Calculated properties

According to DFT-r2SCAN, Na2PtH4 in I4/mmm has a density ρ of 4.50 g cm⁻³ and an energy relative to competing phases of -33 meV/atom.
When LuVO4 (I41/amd) is measured, a = 7.026, c = 6.231 Å (zircon) and the density is 6.23 g/cm³ (zircon type). According to DFT-PBEsol, zircon-type LuVO4 in I41/amd has a lattice parameter a of 7.018 Å, a lattice parameter c of 6.187 Å, a density ρ of 6.320 g cm⁻³, a mean nearest-neighbour distance of 1.798 Å and a mean bond length at the Lu site for 8-fold coordination of 2.318 Å.
According to r²SCAN, of the electrons alone, at long wavelengths, CaTb4Si3O13 in P63 has an index of refraction (n) of 1.851 and a Δn of 0.010.
According to DFT-HSE06, scheelite-type lutetium orthoarsenate has a theoretical min. direct gap of 5.92 eV.
At the DFT-r2SCAN level, CsAsTeO6 in P312 shows a V/N of 16.8 Å³ per atom.
At the G0W0@r²SCAN level, cubic perovskite CoMgH3 (start: r²SCAN) shows a r2SCAN+G0W0 band gap of 1.71 eV, a G0W0/r2SCAN lowest spin-allowed direct bandgap of 2.00 eV, a CBM spin splitting (G0W0, r²SCAN starting point) of 0.00 eV and an exchange splitting of the valence band maximum from G₀W₀ on top of r²SCAN of 0.00 eV.
At the rev-vdW-DF2 level, Bi3SrO4Br3 in I4mm shows a magnetic moment of 0.00 μB/atom.
According to DFT-r2SCAN, Cs2Hg2InPb in C2/m has an enthalpy of formation of -0.19 eV per atom.